Calculated properties

With DFT-r2SCAN, we obtain for rhombohedral Pb₄SeS₃ (R3̄m) a density of 7.62 g/cm³, an energy above competing phases of 4 meV/atom and a cohesive energy of 3.50 eV/atom. Calculations on rhombohedral ZnSnF₆ (zinc hexafluorostannate) (R3̄) (biaxial ε∥ = +3%, (0001) plane) with DFT-PBEsol (remark: without LO-TO splitting) yield a highest zone-center phonon frequency of 600 cm⁻¹. Calculations on NaGdW2O8 (I-4) with r2SCAN+U+rVV10 (remark: the magnetic order is undecided) yield a largest atomic moment of 6.89 μB, a magnetisation of 0.54 T and a lead of parallel spins over the best other order of 0.0 meV per magnetic atom. With DFT-r2SCAN, we obtain for InSb2Se2S2Cl (C2/m) an electronic permittivity of 9.47. Calculations on orthorhombic Y₂FeSi (Amm2) with DFT-r2SCAN yield an interband ε2 (3 eV) of 10 and an interband ε2 (5 eV) of 6.9. With r2SCAN+U, we obtain for NiP3O9 (P-1) a volume of 12.2 Å³ per atom. With DFT-r2SCAN, we obtain for NiPd2Cu3 (P4/mmm) a mean Bader charge (Ni) of 0.07 e, a mean Bader charge (Pd) of -0.28 e and a mean Bader charge (Cu) of 0.17 e. With DFT-r2SCAN, we obtain for antiperovskite Sm₃AlC a states at the Fermi level per eV per atom of its element (Sm 5d) of 0.21, a states at the Fermi level per eV per atom of its element (Al 3p) of 0.24 and a states at the Fermi level per eV per atom of its element (C 2p) of 0.37. With DFT-PBEsol, we obtain for LaRhSiP (P4/nmm) (remark: without LO-TO splitting) a highest zone-center phonon frequency of 501 cm⁻¹. With DFT-r2SCAN, we obtain for monoclinic Ba₂(O₂)F₂ (C2/m) a gap slope with pressure of 8.5 meV/GPa, a theoretical gap slope with log volume of -0.54 eV, a theoretical least direct gap slope with log volume of -0.49 eV and a hydrostatic bulk modulus of 63.3 GPa. Calculations on tetragonal Ti₆InGa₂ (P4₂/mnm) with DFT-r2SCAN yield a volume of 17.1 Å³ per atom. With SevenNet-0 (machine-learned potential), we obtain for monoclinic LuTaS₄ (C2/c) a lowest optical phonon at the zone centre (negative if imaginary) of 50.18 cm⁻¹. With DFT-r2SCAN, we obtain for tetragonal RaAc₂PtO₅ (P4/mbm) (600 K) a cubic forces at classical thermal displacements percent of harmonic of 21, a four phonon percent of heat carrying phonons scattering of 18 and a tunnelling percent of conductivity of 29. With r2SCAN+rVV10, we obtain for tetragonal Nd₂BiN (P4/nmm) a states at Fermi level with spin-orbit coupling of 0.11 per eV per atom. With DFT-r2SCAN, we obtain for orthorhombic MgHfPt (Pnma) a field gradient Vzz (Mg) of -0.25 ×10²¹ V/m², a field gradient's asymmetry (Mg) of 0.43, a quadrupole coupling size (Mg) of 1.20 MHz and a highest NQR line (Mg) of 0.348 MHz. Calculations on rhombohedral MgHfO₃ (magnesium hafnate) (R3c) with HSE06, of the electrons alone, at long wavelengths yield a birefringence of 0.021 and a refractive index of 1.915. Calculations on Ga on Ge's site in Li2GeF6 (P42/mnm) with r2SCAN with HSE06 band edges (remark: further charges may be stable) yield a transition level above valence band (0/-1) of 3.24 eV and a transition level below conduction band (0/-1) of 5.57 eV. With TPSSh, we obtain for trigonal InSiO₃ (P3̄1m) (-3% strain applied along the [11̄00] axis) a theoretical band gap of 3.06 eV. With full matrix elements in PBEsol, on HSE06's bands, we obtain for hexagonal CsRbO₂ (P6̄2m) an electron mobility from full matrix elements of 13 cm²/(V s). With r2SCAN+rVV10, we obtain for amorphous La55Si36Ba9 oxide (remark: a learned potential made the glass) a density of 5.131 g/cm³, a Young's modulus of 72.360 GPa, a mean coordination of the cations of 6.070, a mean bond length of 2.335 Å and a formation energy of -3.489 eV/atom. With DFT-PBEsol, we obtain for orthorhombic Mn₂Co₃Tl (Cmmm) (same cell size and shape as Mn₂Co₃Al) a lowest optical phonon at the zone centre (negative if imaginary) of 91.54 cm⁻¹. Calculations on trigonal BiAuHfTe₄ (P3̄m1) with r2SCAN+rVV10 yield a formation energy of -0.43 eV per atom. Calculations on tetragonal Y₂FeAlC (P4/mmm) with DFT-r2SCAN yield a shear modulus of 59.5 GPa, a Young's modulus of 147 GPa, a Poisson ratio of 0.24, a density of 4.82 g/cm³, a hydrostatic bulk modulus of 92.2 GPa and a universal anisotropy index of 1.3. With DFT-r2SCAN, we obtain for tetragonal V₄Mn₅Si (P4/mmm) a wavelength (dip in reflectance) of 480 nm and a reflectance (dip in reflectance) of 47 %.